Computed values

formula  symmetry  theory  result
Ni$_{2}$Sc$_{8}$Zn  C2/m  DFT (r2SCAN)  states at the Fermi level per eV per atom of its element (Sc 3d) 0.88; states at the Fermi level per eV per atom of its element (Ni 3d) 0.25; states at the Fermi level per eV per atom of its element (Zn 3d) 0.012
CoSe$_{5}$Y$_{6}$  C2/m  DFT (r2SCAN)  states at the Fermi level per eV per atom of its element (Y 4d) 0.58; states at the Fermi level per eV per atom of its element (Co 3d) 0.13; states at the Fermi level per eV per atom of its element (Se 4p) 0.045
CaMg$_{9}$Pt$_{2}$  I4$_{1}$/amd  DFT (r2SCAN)  states at the Fermi level per eV per atom of its element (Ca 3d) 0.91; states at the Fermi level per eV per atom of its element (Pt 5d) 0.22
Pd$_{3}$PtSb$_{2}$  Cmc2$_{1}$  DFT (r2SCAN)  states at the Fermi level per eV per atom of its element (Pd 4d) 0.15; states at the Fermi level per eV per atom of its element (Pt 5d) 0.14; states at the Fermi level per eV per atom of its element (Sb 5s) 0.047; states at the Fermi level per eV per atom of its element (Sb 5p) 0.27
CaLa$_{2}$Pt  Cmcm  DFT (r2SCAN)  states at the Fermi level per eV per atom of its element (Ca 3d) 0.50; states at the Fermi level per eV per atom of its element (La 5d) 1.09; states at the Fermi level per eV per atom of its element (La 4f) 0.096; states at the Fermi level per eV per atom of its element (Pt 5d) 0.18
Ag$_{2}$Mg$_{8}$Rh  Immm  DFT (r2SCAN)  states at the Fermi level per eV per atom of its element (Rh 4d) 0.40; states at the Fermi level per eV per atom of its element (Ag 4d) 0.020
Cu$_{9}$Mn$_{3}$Nd$_{2}$P$_{7}$  P-6  DFT (r2SCAN)  states at the Fermi level per eV per atom of its element (Nd 5d) 0.15; states at the Fermi level per eV per atom of its element (Mn 3d) 0.12; states at the Fermi level per eV per atom of its element (Cu 3d) 0.037; states at the Fermi level per eV per atom of its element (P 3p) 0.098
K3Os2P3  P21/m  DFT (r2SCAN)  states at the Fermi level per eV per atom of its element (Os 5d) 1.02; states at the Fermi level per eV per atom of its element (P 3p) 0.71